Calculated properties

* osarsite (AsOsS) [P2_1/c]: r²SCAN rigidity modulus 129 GPa, E 313 GPa
* Hf6MnFe5 [Immm]: r²SCAN reflectance at 450 nm 52 %, reflectance at 550 nm 51 %, reflectance at 633 nm 54 %, reflectance at 650 nm 53 %